DFT results

crystal  symmetry  case  theory  theoretical band gap of a free layer [eV]
PdInTe4  C2/c  orbitals: In Pd Te  r2SCAN+rVV10  0.00